Computed values

We ran PET-OMat-S (machine-learned potential) on Pd2Ge (P4/nmm, tetragonal) and found that its energy relative to the P-62m phase is 50.24 meV atom⁻¹.